[DFT (LDA)] orthorhombic TaCu (Cmcm): volume of the unit cell (Z = 4) = 112.8 Å³
[DFT-r2SCAN] TiRh3In2 (Cmmm): unit cell volume = 383.3 Å³, number of formula units Z = 4
[r²SCAN0] tetragonal CsAg7Bi8F32 (P4/mmm): unit cell volume (48 atoms) = 744.5 Å³, volume per atom = 15.51 Å³
[r²SCAN+SOC] orthorhombic Ti3SiC (Cmcm): cell volume (20 atoms) = 270.2 Å³
[MACE-MPA-0 (machine-learned potential)] monoclinic Pb2SnHgS4 (P2/m): volume of the unit cell (Z = 1) = 200.5 Å³
[DFT-r2SCAN] AgAlSbS4 (Imma): volume of the conventional unit cell = 590.5 Å³, number of atoms in the cell = 28
[DFT-r2SCAN] Sc7Au2Te2 (Imm2): unit cell volume (22 atoms) = 507.5 Å³
[r²SCAN+rVV10] orthorhombic K2AuSb (Cmcm): unit cell volume (16 atoms) = 525.6 Å³
[PET-MAD-S 1.6 (machine-learned potential)] trigonal Hf3TiC2S2 (P3m1): cell volume = 114.7 Å³, number of atoms in the cell = 8
[WC] tetragonal FeGaAl (I4mm): unit cell volume (6 atoms) = 76.37 Å³, volume per atom = 12.73 Å³
[DFT-r2SCAN] tetragonal AcTcSi (P4/nmm): conventional cell volume = 142.1 Å³, number of atoms in the cell = 6
[DFT-r2SCAN] hexagonal AcPdTl (P-62m): unit-cell volume = 239.0 Å³, number of atoms in the cell = 9, volume per atom = 26.55 Å³
[r²SCAN+rVV10] Mg2ZnS3 (Cc): cell volume V (Z = 4) = 514.3 Å³
[SevenNet-0 (machine-learned potential)] BaAgAuF6 (C2): unit cell volume (18 atoms) = 331.3 Å³
[DFT-r2SCAN] tetragonal Nb3C3Sb (P4/mmm): volume of the conventional unit cell (7 atoms) = 102.3 Å³
[r²SCAN+rVV10] orthorhombic ZrMoN2 (Pnma): unit cell volume (Z = 4) = 175.2 Å³
[PET-OMAD-S (machine-learned potential)] monoclinic Mo2SnPbO8 (P2_1): volume of the unit cell (24 atoms) = 391.3 Å³, volume per atom = 16.30 Å³
[DFT (LDA)] cubic Sn3PbTe4 (Pm-3m): conventional cell volume = 244.2 Å³, number of atoms in the cell = 8, volume per atom = 30.53 Å³
[DFT-r2SCAN] monoclinic Fe3Ga4 (C2/m): conventional cell volume (Z = 6) = 575.4 Å³, volume per atom = 13.70 Å³
[PET-OMAD-S (machine-learned potential)] orthorhombic HfZrAl2 (Amm2): conventional cell volume = 150.9 Å³, number of atoms in the cell = 8
[PBE+D3] orthorhombic In (Cmce): cell volume V = 238.0 Å³, number of atoms in the cell = 8, volume per atom = 29.75 Å³
[HISS] rhombohedral V5Cr3 (R32) (remark: doubtful: it relaxed to a cell whose proportions differ from the given one's by over 8%): unit cell volume (hexagonal axes, Z = 3) = 297.9 Å³
[DFT-PBEsol] monoclinic Ga4AlP4As (Cm): conventional cell volume = 412.8 Å³, number of formula units Z = 2
[SevenNet-l3i5 (machine-learned potential)] Mn2Co4Au2N (I4/mmm): unit cell volume (18 atoms) = 224.5 Å³